Calculated properties

HSE06 predicts that CsNaMnS3 (space group Cmcm) has a calculated band gap E_g of 0.14 eV.
r2SCAN predicts that Y2PdPt3Ga2 (space group P3m1) has a Fermi-level density of states g(E_F) in the presence of SOC of 0.50 per eV per atom.